DFT results

Ti2Ni-type PdMg₂ | r2SCAN meta-GGA | mean phonon frequency (Mg) 218 cm-1 | mean phonon frequency (Pd) 103 cm-1